Calculations on La<sub>3</sub>Mg<sub>9</sub>Ag<sub>2</sub> intermetallic (space group Immm) with DFT (r2SCAN) yield a width of hyperbolic range of 0.00 eV and a mean interband ε2 from 800 to 2500 nm of 48.
With DFT (r2SCAN), we obtain for Nb<sub>5</sub>RuPt<sub>4</sub> intermetallic (space group P4/mmm) a width of hyperbolic range of 0.00 eV and a mean interband ε2 from 800 to 2500 nm of 48.